formula; space group; case; method; result
InAu2Pd5; I4/mmm; -; r²SCAN; ρλ along the worst axis 25.3 ×10⁻¹⁶ Ω m²
BaSbO2Cl; Cmcm; O_Cl center; HSE; "E(-1/+1) - E_VBM 1.75 eV; E_CBM - E(-1/+1) 2.23 eV"
NiSeS; R-3m; two-dimensional crystal, 2 layers; r2SCAN+D3(BJ); cleavage energy E_cl 0.57 J/m^2
MnMo5Nb6; Immm; -; r²SCAN; "stiffness coefficient c44 62.8 GPa; stiffness coefficient c55 115 GPa; stiffness coefficient c66 61.3 GPa"
B2CS; I-42d; -; r²SCAN; "pressure derivative of the band gap -3.6 meV/GPa; calculated derivative of the band gap with respect to ln V 0.80 eV; calculated direct-gap volume deformation potential a_V 0.84 eV; bulk modulus of elasticity 220 GPa"
PtS2(0001)/KN3(100); -; -; r2SCAN+rVV10 with HSE06 band edges; "VBM of PtS2 relative to KN3 0.571 eV; CBM of PtS2 relative to KN3 -3.75 eV"
MnK2Cl4F2; C2/m; -; r2SCAN+U; "magnitude of e²qQ/h at the Mn site 38.2 MHz; highest NQR transition frequency for Mn 11.5 MHz; principal EFG component V_zz at the Cl site 18.5 ×10²¹ V/m²; η_Q(Cl) 0.03; magnitude of e²qQ/h at the Cl site 36.5 MHz; highest NQR transition frequency for Cl 18.3 MHz"
BaPt2Sb2; C2/m; -; r2SCAN+rVV10; "electron occupation of the 5p subshell per barium atom 6.0; band center ε_5p − E_F of occupied Ba states -13.62 eV; electron occupation of the 5d subshell per platinum atom 9.2; band center ε_5d − E_F of occupied Pt states -3.36 eV; electron occupation of the 5s subshell per antimony atom 1.7; band center ε_5s − E_F of occupied Sb states -9.67 eV"
Al3AgSr; Cmcm; -; r²SCAN; volume per atom 21.8 Å^3/atom
Zn3RhBa2; Fmmm; -; r²SCAN; "electron occupation of the 5p subshell per barium atom 6.0; band center ε_5p − E_F of occupied Ba states -13.81 eV; electron occupation of the 4d subshell per rhodium atom 9.0; band center ε_4d − E_F of occupied Rh states -1.72 eV; electron occupation of the 3d subshell per zinc atom 10; band center ε_3d − E_F of occupied Zn states -7.39 eV"
GaAs; P4_2/mnm; -; HSE06 with spin–orbit coupling; "intrinsic Seebeck coefficient along the a axis at 600 K -488 μV/K; intrinsic Seebeck coefficient along the a axis at 900 K -353 μV/K; c-axis Seebeck coefficient α_c (undoped, T = 600 K) -486 μV/K; c-axis Seebeck coefficient α_c (undoped, T = 900 K) -350 μV/K"
MgVIr4Ga2; P4/mmm; -; PBEsol+DMFT; "largest local d moment surviving at long times in the paramagnet 1.127 μ_B; largest instantaneous d-electron local moment 1.992 μ_B; quasiparticle mass enhancement 1.857"
MnTaWO6; P42nm; at 600 K; r2SCAN+U; "median free path of the heat carriers 15 nm; median heat-carrier speed 2.9 km s⁻¹; thermal-conductivity-weighted median phonon lifetime 3.9 ps"
AgMgLaCa; F-43m; -; r²SCAN; "electron occupation of the 5d subshell per lanthanum atom 3.0; band center ε_5d − E_F of occupied La states -1.19 eV; electron occupation of the 4f subshell per lanthanum atom 0.1; band center ε_4f − E_F of occupied La states -0.91 eV; electron occupation of the 4d subshell per silver atom 9.8; band center ε_4d − E_F of occupied Ag states -4.66 eV"
CaCoO3; C2/c; -; r2SCAN+U; "first-neighbor distance r(Co–O) 1.78 Å; first-neighbor distance r(Ca–O) 2.31 Å"
half-Heusler IrZrAs; -; -; r²SCAN; calculated band gap 0.66 eV
ordered PtS0.5Se1.5; P3m1; Br_Se center (site 1 of 3), 3.7% Br; r2SCAN+rVV10; DOS near E_F (about ±0.4 eV) 0.263 states/eV per atom
RhInBa3O6; R-3c; -; r²SCAN; calculated minimum direct band gap 2.43 eV
InCuBaP2; C2/m; -; HSE; calculated band gap 0.83 eV
Ti12SiO4N12; I-43m; -; r²SCAN; formation energy -2.10 eV/atom
BaRhSn; C2/m; -; r²SCAN; "principal EFG component V_zz at the Ba site -5.48 ×10²¹ V/m²; η_Q(Ba) 0.41; magnitude of e²qQ/h at the Ba site 31.3 MHz; highest NQR transition frequency for Ba 16.1 MHz; principal EFG component V_zz at the Rh site 9.22 ×10²¹ V/m²; η_Q(Rh) 0.48"
SnRu2Sc3; P4/mmm; -; r²SCAN; "R(450 nm) 47 %; R(550 nm) 49 %; R(633 nm) 55 %; R(650 nm) 56 %"
LiRb2AsO4; Cmc2_1; electrons as charge carriers; r2SCAN with spin–orbit coupling; "maximum PF/τ at 300 K 2.8 ×10¹⁰ W/(m K² s); maximum PF/τ at 600 K 7.8 ×10¹⁰ W/(m K² s); maximum PF/τ at 900 K 14 ×10¹⁰ W/(m K² s)"
C9H15ClN2O3; P21; -; r2SCAN+rVV10; "formation energy relative to the convex hull 122 meV atom⁻¹; crystal binding energy relative to isolated atoms 4.54 eV/atom; D_calc 1.40 g/cc"
Ni4MnLa; Cmmm; -; r²SCAN; "real part of the relative permittivity at 633 nm -3.9; imaginary relative permittivity (2nk) at 633 nm 21"
AcRbTe2; Fm-3m; -; HSE; calculated band gap 1.51 eV
V2Mg2O7; C2/m; -; r²SCAN; "electronic dielectric constant 4.05; ionic dielectric constant ε_ion 36.4; index of refraction (n) 2.01; Δn 0.241; reflectivity below the band gap 0.113; electronic polarisability 16.0 Å³ per formula unit"
ordered Mg0.5Cd0.5GeP2; I-4; p-type conduction; HSE06 with spin–orbit coupling; "maximum PF/τ at 300 K 13 ×10¹⁰ W/(m K² s); maximum PF/τ at 600 K 41 ×10¹⁰ W/(m K² s); maximum PF/τ at 900 K 67 ×10¹⁰ W/(m K² s)"
SmHoO2Se; P21/m; -; r2SCAN shifted to the HSE06 gap; "refractive index n at 589 nm for polarisation normal to (100) 2.23; b-axis refractive index at 589 nm 2.29; refractive index along the c axis at 589 nm 2.39"
Al8Ag4Y; C2/m; V_Al^{0} center (12-fold site), 26-atom cell; GGA-PBEsol; DOS near E_F (about ±0.4 eV) 0.281 states/eV per atom
Al2InRhSc3Ge2; Amm2; -; r²SCAN; "ħω_p (intraband, unscreened) 2.68 eV; minimum Drude plasma frequency over polarization directions 2.63 eV; position of the lowest plasmon resonance 15.34 eV; solar absorptivity of the opaque material 51 %; T_lum (film thickness 10 nm) 22 %; spectral extent of optical hyperbolicity 0.00 eV"
Zn3SeTe2; P3m1; -; PET-OMat-S (machine-learned potential); formation energy -0.53 eV/atom